{"formula": "TiFeRuSi", "sg": "F4̄3m, cubic", "xc": "r2SCAN", "net magnetization [Bohr magnetons per atom]": 0.0}
{"formula": "RbHSO4", "sg": "Pc", "case": "interstitial Rb", "xc": "r2SCAN with HSE06 band edges", "remark": "further charges may be stable", "zero-phonon line energy E_ZPL for capture of a hole by the defect with charge 0 [eV]": 4.38, "lattice relaxation energy for hole capture by the 0 charge state [eV]": 3.76, "mean phonon energy ħω for hole capture at q = 0 [meV]": 55, "S (Huang–Rhys, lower bound) for h⁺ capture at q = 0": 68.4, "ΔE_b (classical, nonradiative hole capture, q = 0) [eV]": 0.03}
{"formula": "C₁₂H₁₀Br₂CdN₂O₄", "sg": "P1̄, triclinic", "xc": "HSE06+D3", "calculated minimum direct band gap [eV]": 3.325}
{"formula": "LiIn₂SbTe₂", "sg": "I4̄m2, tetragonal", "case": "(110)-plane biaxial strain: -0.75%", "xc": "PBEsol", "lowest Γ-point phonon frequency excluding acoustic modes (imaginary reported as negative) [1/cm]": 35.24}
{"formula": "wurtzite gallium nitride", "sg": "P6₃mc, hexagonal", "case": "(B_Ga–Ca_Ga) defect complex", "xc": "HSE06", "spin magnetic moment in the +1 charge state [μ_B]": 2, "spin magnetic moment in the 0 charge state [μ_B]": 1, "spin magnetic moment in the -1 charge state [μ_B]": 0}
{"formula": "Sc₂CoCu", "sg": "Fm3̄m, cubic", "xc": "r2SCAN", "average Bader volume of Sc [Å^3]": 11.2, "average Bader volume of Co [Å^3]": 21.9, "average Bader volume of Cu [Å^3]": 21.0}
{"formula": "tantalum hemicarbide (011̄1)/BiCuS₂(001)", "xc": "r2SCAN+rVV10", "remark": "this method failed a lab check: work of separation", "work of separation [J/m²]": 2.44}
{"formula": "Y3CoTe", "sg": "P21/m", "xc": "r2SCAN", "volume per atom [Å³ per atom]": 26}
{"formula": "Sr₃Pd₃Ga₂", "sg": "Pnma, orthorhombic", "xc": "r2SCAN", "first-neighbor distance r(Pd–Ga) [Å]": 2.51, "first-neighbor distance r(Sr–Pd) [Å]": 3.02}
{"formula": "Au2InGa2", "sg": "P21/m", "xc": "r2SCAN", "maximum ρλ over the transport axes [×10⁻¹⁶ Ω m²]": 20.5}
{"formula": "VNi₂P₂", "sg": "P3̄m1, trigonal", "xc": "r2SCAN", "volume-normalised absorption cross-section of a small spherical particle in water over 400–700 nm [μm²/μm³]": 16, "volume-normalised absorption cross-section of a small spherical particle in water over 700–1350 nm [μm²/μm³]": 5.8}
{"formula": "Ni4Ga3", "sg": "R-3", "xc": "r2SCAN", "free-carrier plasma frequency [eV]": 4.87, "root-mean-square Fermi velocity [×10⁵ m/s]": 4.43, "λ × ρ_0 [×10⁻¹⁶ Ω m²]": 9.87, "plasma frequency along the direction where it is lowest [eV]": 4.43, "maximum plasma frequency [eV]": 5.08, "product of resistivity and electron mean free path along the most favourable axis [×10⁻¹⁶ Ω m²]": 9.24}
{"formula": "IrCo₂PdSi₄", "sg": "Pmmm, orthorhombic", "xc": "PET-OMat-S (machine-learned potential)", "remark": "without LO-TO splitting", "highest phonon wavenumber at q = 0 (without LO–TO splitting) [1/cm]": 354}
{"formula": "CaMg₂S₃", "sg": "P3̄m1, trigonal", "xc": "r2SCAN", "conduction-band Fröhlich electron–phonon coupling constant": 1.67, "conduction-band polaron binding energy [meV]": 81, "electron polaron effective mass [m_0]": 0.71, "Fröhlich α (holes)": 2.01, "polaron binding energy for holes [meV]": 98, "polaron effective mass m_p* (holes) [m_0]": 1.1}
{"formula": "PbCdSn₂TeSe₃", "sg": "Pmmm, orthorhombic", "xc": "LDA", "remark": "doubtful", "density of electronic states g(E) within roughly 0.4 eV on either side of the Fermi level [states/eV per atom]": 0.110}
{"formula": "LiCa₃SbO₆", "sg": "R3̄c, rhombohedral", "xc": "r2SCAN shifted to the HSE06 gap", "E_onset (direct absorption, α = 1/μm) [eV]": 5.94, "calculated absorption onset relative to the band gap [eV]": 0.47, "E_onset (direct absorption, α = 10/μm) [eV]": 6.58, "direct-transition absorption coefficient α(589 nm) [per μm]": 0.00, "ideal solar cell efficiency for a 0.5 μm thick absorber with direct absorption only [%]": 0.0}